Computed values

According to r2SCAN+rVV10, the 1L GeS/Au(110) interface has an unrelaxed work of adhesion of 1.061 J m⁻², a vertical distance between the monolayer and the surface of 2.349 Å, a contact work function of 5.065 eV and a sheet-induced vacuum level shift of -0.725 eV.
According to r²SCAN, Ti2Au6In [C2/m] has a principal component of the electric field gradient at the titanium site of -1.91 ×10²¹ V/m², an electric field gradient asymmetry η at the titanium nucleus of 0.59, a modulus of the titanium nuclear quadrupole coupling e²Qq/h of 11.4 MHz, a maximum titanium nuclear quadrupole resonance (NQR) frequency of 2.36 MHz and a principal component of the electric field gradient at the indium site of -1.97 ×10²¹ V/m².
According to r²SCAN, tetragonal intermetallic Nb2Ga [P42/mnm] has an ε_2 at 3 eV excluding the intraband (Drude) term of 19 and an ε_2 at 5 eV excluding the intraband (Drude) term of 12.
At the r²SCAN level, SrBiO2F [P21/m] (at 300 K) shows a median mean free path of heat carriers of 17 nm, a median group velocity v_g of the heat carriers of 2.0 km/s and a median phonon lifetime (heat-carrying modes) of 10 ps.
According to r²SCAN, monoclinic TiGeO4 [P2/c] has an ion-clamped dielectric constant of 5.50, a minimum optical phonon frequency at q = 0 of 166 cm^-1, a maximum zone-center phonon frequency with LO-TO splitting of 816 cm^-1, a lowest polar phonon frequency of 228 cm^-1 and a zero-frequency birefringence of 1.31.
According to r²SCAN, Ca12Zn6Sn [Im-3] has a d_NN(Zn–Zn) of 2.50 Å, a shortest Ca–Zn bond length of 2.97 Å and a shortest Ca–Sn bond length of 3.61 Å.
At the r2SCAN+D4 level, tetragonal Rb2SCl4I2 [I4/mmm] (remark: without LO-TO splitting) shows a top zone-centre optical mode of 280 cm^-1.
At the r²SCAN level, triclinic Ba3CS [P-1] (remark: the magnetic order is undecided) shows a magnetization M of 0.0 μB/atom.